Simulation summary

r²SCAN predicts that CaO₆Si₂Zn (C2/c) has an elastic constant C46 of 5.6 GPa. Experiment gives AlO4Ta (alumotantite, Pbcn) a density of 7.47 g/cm³. r²SCAN predicts that AlO₄Ta (C2/m) has a rigidity modulus of 87.6 GPa, a Young's modulus E of 229 GPa, a Poisson ratio of 0.31, a ρ_calc of 6.41 g/cm^3, a bulk modulus under hydrostatic loading of 201 GPa and a Ranganathan–Ostoja-Starzewski anisotropy index of 0.45. r2SCAN + spin-orbit coupling gives n-type carriers in BaLa₂Se₄ (I-42d) a thermoelectric power (TEP) at 600 K with doping of 1e+18 per cubic centimetre of -675 uV/K, a thermoelectric power (TEP) at 600 K with doping of 1e+19 per cubic centimetre of -478 uV/K, a thermoelectric power (TEP) at 600 K with doping of 1e+20 per cubic centimetre of -294 uV/K and a thermoelectric power (TEP) at 600 K with doping of 1e+21 per cubic centimetre of -156 uV/K. HSE predicts that Mg replacing Si adjacent to Mg replacing Si in alpha-quartz O₂Si (remark: Mg_Si–Mg_Si(-3) may not be converged; Mg_Si–Mg_Si can rearrange into a lower defect) has an ε(2−/3−) − Ev of 4.79 eV and an Ec − ε(2−/3−) of 2.99 eV. r2SCAN+rVV10 gives CoPSr (P4/nmm) a Bader volume averaged over Sr sites of 27.7 Å3, a Bader volume averaged over Co sites of 11.7 Å3 and a Bader volume averaged over P sites of 25.6 Å3. r2SCAN + spin-orbit coupling gives p-type transport in rock-salt CaO (Fm-3m) a peak relaxation-time-normalized power factor at room temperature of 19 ×10¹⁰ W/(m K² s), a peak relaxation-time-normalized power factor at 600 K of 55 ×10¹⁰ W/(m K² s) and a peak relaxation-time-normalized power factor at 900 K of 93 ×10¹⁰ W/(m K² s). r2SCAN+rVV10 gives BeCl₄Ge (Cmcm) an average volume per atom of 24.0 Å³/atom. MACE-MPA-0 (machine-learned potential) predicts that NaAuS2 (C2/m) has a formation enthalpy of -0.51 eV per atom. MS0 predicts that Pb replacing Mg in CMgTi₃ (Pm-3m) (1 in every 7 substituted) has a density of states within about 0.4 eV of the Fermi energy of 0.578 states/eV per atom. r²SCAN predicts that B₆FeSc₂ (Pbam) has a real permittivity ε′ at 633 nm of 9.8 and an imaginary dielectric function ε2(633 nm) of 18. r²SCAN gives Pd2CuZn3 (P4/mmm) an unscreened Drude ħω_p of 7.25 eV, an unscreened plasma energy (minimum over polarisation directions) of 7.12 eV, a lowest plasmon excitation energy of 12.65 eV, a plasmonic figure of merit −ε′/ε″ at 633 nm of 1.8, a solar absorptance of an opaque sample of 25 % and a visible light transmittance of a 10 nm film of 43 %. r2SCAN+rVV10 predicts that C10H14Cd2Cl4CuN4O8 (P-1) has an E_hull of 169 meV per atom, an E_coh per atom of 4.46 eV per atom and a ρ_calc of 2.43 g/cm^3.